Calculated properties

r²SCAN run on CuAu₂SbSe₄ [I-4, #82] finished: conventional cell volume (16 atoms) = 406.4 Å³
GGA-PBEsol run on Ba₂Zn₃As₂O₂ [I4/mmm, #139] finished: unit-cell volume = 334.1 Å³, number of formula units Z = 2